| Crystal | Symmetry | Functional | Reflectance at 450 nm [%] | Reflectance at 550 nm [%] | Reflectance at 633 nm [%] | Reflectance at 650 nm [%] |
|---|---|---|---|---|---|---|
| monoclinic La<sub>2</sub>PtSn<sub>2</sub> | C2/m | r²SCAN | 47 | 49 | 50 | 50 |